Task: estimate the DFT-r2SCAN result for K2 Mo3 Na2 O12 V1 (space group P4mm).
Answer: bulk modulus 187 GPa

Task: estimate the DFT-PBEsol result for As1 P6 Sb1 (space group R3).
Answer: bulk modulus 40 GPa

Task: estimate the DFT-r2SCAN result for Rh3 Sc2 Zn1 (space group P-3m1).
Answer: bulk modulus 161 GPa

Q: What does DFT-r2SCAN give for Cu2MgTiS4 (space group P-42m)?
A: The bulk modulus is 36 GPa.

Task: estimate the r2SCAN+rVV10 result for CuZn3InS5 (space group P1).
Answer: bulk modulus 79 GPa

Q: What does DFT-r2SCAN give for BaCuO2 (space group R-3m)?
A: The bulk modulus is 52 GPa.
Experimentally, BaCuO2 (Im-3m) has a bulk modulus of 114 GPa.

Q: What does DFT-r2SCAN give for CaRuF5 (space group P21/c)?
A: The bulk modulus is 54 GPa.

Task: estimate the DFT-r2SCAN result for Cr3 Ge2 Mo3 (space group Pmm2).
Answer: bulk modulus 165 GPa